DFT results

GGA-PBE gives ScTe (#225) a unit cell volume (8 atoms) of 205.1 Å³.

r2SCAN+D3(BJ) predicts that C6H22N2O6P2 (P21/c) has a unit-cell volume of 612.6 Å³ and a number of formula units Z of 2.

r2SCAN meta-GGA predicts that K2Rh2Se3S (Cm) has a volume of the unit cell of 357.7 Å³ and a number of formula units Z of 2.

r2SCAN meta-GGA gives SrNiGe2 (#63) a unit cell volume (16 atoms) of 315.8 Å³.

r2SCAN meta-GGA gives Y2HgO4 (#164) a conventional cell volume of 111.0 Å³ and a number of formula units Z of 1.

MACE-MPA-0 (machine-learned potential) gives In3BAsSb3 (#6) a unit cell volume of 237.7 Å³ and a number of atoms in the cell of 8.

GGA-PBEsol gives Ga4NP2Sb (#115) a unit-cell volume (8 atoms) of 154.7 Å³.

r2SCAN meta-GGA predicts that Li2PdAl (#216) has a volume of the unit cell of 223.2 Å³, a number of formula units Z of 4 and a volume per atom of 13.95 Å³.